According to r2SCAN meta-GGA, orthorhombic Y3CrC3 (space group Cmcm) (remark: metallic, and in good metals electrons carry most of the heat) has a bulk-to-shear modulus ratio of 1.78, a longitudinal speed of sound of 6.48 km s⁻¹, a transverse sound velocity of 3.67 km s⁻¹, a mean sound speed of 4.08 km s⁻¹, a Debye temperature θD of 480 K and a κph,min of 1.2 W m-1 K-1.